Computed values

According to WC, BaLaPd6Au4 (Immm) has a volume of the conventional unit cell of 467.0 Å³ and a number of atoms in the cell of 24.
At the PBE level, ZrSiCSn (P3m1) (remark: doubtful: the cell's symmetry or starting geometry may have kept it from a lower structure) shows a volume of the conventional unit cell of 77.30 Å³, a number of atoms in the cell of 4 and a volume per atom of 19.33 Å³.
According to PBE, rock-salt tin monosulfide has a volume of the conventional unit cell (8 atoms) of 200.2 Å³.
At the PBEsol level, ZrSi4C5 (P3m1) shows a cell volume V of 114.0 Å³ and a number of atoms in the cell of 10.
According to r2SCAN+U, TlFeO2 (Pnma) has a volume of the unit cell (Z = 4) of 268.0 Å³ and a volume per atom of 16.75 Å³.
At the PBEsol level, LaRh2Ge2 (I4/mmm) shows a unit cell volume (10 atoms) of 181.9 Å³ and a volume per atom of 18.19 Å³.
According to PBEsol, InB3P3As (P3m1) has a cell volume of 121.5 Å³ and a number of atoms in the cell of 8.
According to LDA, GeBi2Te4 (R-3m) has a conventional cell volume (hexagonal axes, 21 atoms) of 650.4 Å³ and a volume per atom of 30.97 Å³.
At the PBEsol level, TaIrRh2 (P4/mmm) shows a conventional cell volume of 57.51 Å³ and a number of formula units Z of 1.
According to PET-OMAD-S (machine-learned potential), Hg3Bi2 (Pn-3m) has a cell volume V of 330.1 Å³ and a number of atoms in the cell of 10.
According to PET-OMat-S (machine-learned potential), GdCoPbSi2 (Aem2) has a cell volume V of 389.2 Å³ and a number of atoms in the cell of 20.
According to r2SCAN, BiAuO3 (Pbcm) has a unit cell volume of 296.6 Å³ and a number of atoms in the cell of 20.